DFT results

| Compound | Symmetry | Functional | Result | observed |
|---|---|---|---|---|
| D024 Pt3Ti | P6_3/mmc, No. 194 | r²SCAN | energy above hull 0.0 meV/atom; cohesive energy 6.35 eV/atom; states at Fermi level 0.24 per eV per atom; unenhanced Sommerfeld coefficient 2.28 mJ/(mol K²); density 17.44 g/cm³; formation energy with spin-orbit coupling -0.897 eV/atom | - |
| Co8FeS8 | Fm-3m | r²SCAN | energy above hull 76 meV/atom; cohesive energy 4.31 eV/atom; states at Fermi level 0.34 per eV per atom; unenhanced Sommerfeld coefficient 13.8 mJ/(mol K²); density 5.72 g/cm³ | - |
| Mg5Si3Sr2 | P4mm, No. 99 | r²SCAN | energy above hull 34 meV/atom; cohesive energy 2.93 eV/atom; states at Fermi level 0.22 per eV per atom; unenhanced Sommerfeld coefficient 5.2 mJ/(mol K²); density 2.63 g/cm³ | - |
| FeAl2TeO8 | Cmmm | r2SCAN+U | vibrational entropy (50 K) 2 J/(mol K); vibrational entropy (100 K) 19 J/(mol K); vibrational entropy (200 K) 80 J/(mol K); vibrational entropy (298 K) 149 J/(mol K); vibrational entropy (600 K) 314 J/(mol K); vibrational entropy (1000 K) 456 J/(mol K) | - |
| AlC2Zr3 MAX phase | - | r²SCAN | volume at 300 K 16.15 Å³/atom; density at 300 K 5.57 g/cm³; static bulk modulus 149 GPa; bulk modulus at 0 K 147 GPa; bulk modulus at 300 K 145 GPa; heat capacity at constant pressure at 300 K 123.6 J/(mol K) | density 5.77 g/cm³ (theoretical density from lattice parameters) |
| MgO5Zn4 | P3m1, No. 156 | r²SCAN | vibrational entropy (50 K) 14 J/(mol K); vibrational entropy (100 K) 54 J/(mol K); vibrational entropy (200 K) 135 J/(mol K); vibrational entropy (298 K) 206 J/(mol K); vibrational entropy (600 K) 358 J/(mol K); vibrational entropy (1000 K) 480 J/(mol K) | - |
| CuGe2Zr | P4/nmm, No. 129 | r²SCAN | specific heat at 300 K 0.324 J/(g K); electrons part of heat capacity 1.2 J/(mol K) | - |
| HfIr4La2Si3 | P-4m2, No. 115 | r²SCAN | energy above hull 25 meV/atom; cohesive energy 6.76 eV/atom; states at Fermi level 0.38 per eV per atom; unenhanced Sommerfeld coefficient 8.9 mJ/(mol K²); density 11.72 g/cm³; formation energy with spin-orbit coupling -1.075 eV/atom | - |